Simulation summary

## ordered HgGaS₀.₅Se₁.₅, freestanding sheet
PBE+D3(BJ) results
remark: doubtful
WF: 6.0 eV

## Mo₂WTe₆ (Cm)
HSE06+D3 results
calculated E_g: 1.0 eV